Simulation summary

When CaRh2Al9 (I41/amd) is calculated with r²SCAN, the formation energy from the elements is -0.56 eV atom⁻¹. We ran r2SCAN with HSE06 band edges on a missing oxygen atom (v_O) in MoAl6Cd4O16 (I-43m) (at (0.14, 0.14, 0.57), Wyckoff 24g, synthesis conditions most conducive to this defect) (remark: further charges may be stable) and found that its defect formation energy at mid-gap is 1.61 eV. When Tl2SeS4 (C2/m) is calculated with r2SCAN+rVV10, the CBM effective mass is 0.32 m_0. We ran r2SCAN+U on Rh2FeLiO5 (P21/m) and found that its formation energy from the elements is -1.27 eV atom⁻¹. When hexagonal Ti2AlC (0001) grown on cubic InP (110), fit 3 is calculated with r2SCAN+rVV10 (remark: this method failed a lab check: work of separation), the ideal work of separation is 3.02 J m-2. When thallous nitrite (P3121) ((0001) in-plane biaxial strain of -1.2%) is calculated with optB88-vdW, the calculated direct gap E_g,dir is 1.718 eV. We ran r2SCAN+SOC on AgCo2La2 (Cmmm) and found that its cobalt orbital moment m_orb for S ∥ c is 0.060 μ_B and its orbital contribution to the Co magnetic moment with spins oriented along the a axis is 0.060 μ_B. We ran r2SCAN+rVV10 on the Td-WTe2–ML InSe interface and found that its work of adhesion W_adh for rigid separation is 0.243 J m-2, its interfacial spacing is 3.316 Å, its WF of the contact is 4.579 eV and its vacuum-level shift ΔE_vac upon sheet adsorption is 0.080 eV. When Cr4GaCuSe8 (F-43m) is calculated with r2SCAN+SOC, the orbital contribution to the Cu magnetic moment with spins oriented along the a axis is 0.006 μ_B and the orbital contribution to the Cr magnetic moment with spins oriented along the a axis is -0.004 μ_B. When RhPt2S6 (C2/m) is calculated with r2SCAN+rVV10, the calculated band gap energy E_g of the free-standing monolayer is 0.00 eV and the calculated monolayer band gap in one spin channel is 1.97 eV. We ran r²SCAN on InPbCsCl6 (P312) (uniaxial strain ∥ [11-20]: -1.6%) and found that its total energy per atom referenced to zero strain is 0.209 meV/atom and its uniaxial stress (+ tensile, − compressive) is -0.108 GPa. When copper cyanide (P6mm) is calculated with optB88-vdW (remark: doubtful: it relaxed to a cell whose proportions differ from the given one's by over 8%), the lowest q = 0 optical phonon frequency ν_opt (minus sign if imaginary) is 199.6 cm^-1. When Zn0.52Ga0.38Si0.1O1.29 glass is calculated with r2SCAN+rVV10 (remark: a learned potential made the glass), the Born effective charge averaged over Ga atoms is 2.86 e, the Born effective charge averaged over O atoms is -1.94 e, the Born effective charge averaged over Si atoms is 3.20 e and the Born effective charge averaged over Zn atoms is 2.12 e. When CaGeS3O12 (R3c) (T/K = 300) is calculated with r²SCAN, the median group speed of heat-conducting phonon modes is 3.2 km s⁻¹. We ran r2SCAN+rVV10 on Cr4GeTe8 (F-43m) and found that its 11 component of the elastic stiffness tensor in Voigt notation is 59.4 GPa, its 12 component of the elastic stiffness tensor in Voigt notation is 32.2 GPa and its 44 component of the elastic stiffness tensor in Voigt notation is 18.5 GPa. When amorphous Si78Zr22 oxynitride with 21% N is calculated with r2SCAN+rVV10 (remark: a learned potential made the glass; this method failed its lab check; its conductivities tend to be low), the Allen–Feldman (AF) thermal conductivity at room temperature is 0.850 W/(m·K) and the thermal diffusivity (300 K) is 0.432 mm²/s. When HfScTe4 (P2/m) is calculated with r2SCAN+rVV10, the Drude plasma frequency is 3.29 eV, the v_F,rms is 6.08 ×10⁵ m/s, the bulk resistivity × electron mean free path is 29.3 ×10⁻¹⁶ Ω m², the lowest Drude plasma frequency is 2.58 eV, the maximum Drude plasma frequency is 3.59 eV and the resistivity–mean free path product along the best axis is 24.8 ×10⁻¹⁶ Ω m². When Ag5MgSr12 (Immm) is calculated with r²SCAN, the Bader partial charge averaged over Sr sites is 0.92 e, the Bader partial charge averaged over Mg sites is -2.29 e and the Bader partial charge averaged over Ag sites is -1.76 e. When Cr3V3Ge2 (R32) is calculated with PET-OMat-S (machine-learned potential), the bulk modulus B_0 is 203 GPa. When ULi3N3 (Pm-3m) is calculated with r²SCAN, the average Bader volume of Li is 3.6 Å³, the average Bader volume of U is 14.8 Å³ and the average Bader volume of N is 19.1 Å³. We ran r2SCAN+rVV10 on RhBi4Te (C2/c) and found that its calculated E_g (with SOC) is 0.00 eV. When InGeS3 (P-31m) is calculated with HSE06, the volume is 26.4 Å³ per atom. We ran GGA-PBEsol on Al2PtSr (P21/m) (keeping the SrFeAl2 lattice) and found that its Debye temperature from elastic wave velocities is 289.2 K. We ran r²SCAN on the (201) surface of Zn2HfO4 (C2/m) (ending in O over Zn) and found that its outward shift δz of outer O atoms with respect to mid-slab is 0.00 Å.